| compound | space group | case | theory | calculated electronic band gap [eV] |
|---|---|---|---|---|
| Sr₀.₇Ba₂.₃V₂O₈ | R3̄m, no. 166 | random solid solution | HSE06 hybrid DFT | 5.3 |